First-principles data

DFT-PBE run on tetragonal Bi₂EuO₄Br (P4/mmm, #123) finished: conventional cell volume (Z = 1) = 146.8 Å³
LAK run on rhombohedral MgGeN₂ (magnesium germanium nitride) (R-3m, #166) finished: unit cell volume (hexagonal axes) = 114.1 Å³, number of atoms in the cell = 12, volume per atom = 9.508 Å³
DFT (r2SCAN) run on monoclinic HgLa₂S₂Br₄ (C2/m, #12) finished: volume of the conventional unit cell (Z = 2) = 544.0 Å³
DFT (r2SCAN) run on MgPt2Bi (Fm-3m) finished: unit cell volume (16 atoms) = 297.1 Å³, volume per atom = 18.57 Å³
Stillinger-Weber (force field) run on trigonal Zn₃HgCd₂Se₆ (P3m1, #156) finished: unit cell volume = 301.8 Å³, number of formula units Z = 1, volume per atom = 25.15 Å³
MACE-MPA-0 (machine-learned potential) run on TiCoGe (P63mc) finished: conventional cell volume = 84.73 Å³, number of formula units Z = 2
BLYP run on YSO (Cmce) finished: cell volume V = 422.5 Å³, number of formula units Z = 8, volume per atom = 17.60 Å³
DFT-PBE run on orthorhombic MoTi (Cmmm, #65) finished: volume of the conventional unit cell = 63.80 Å³, number of formula units Z = 2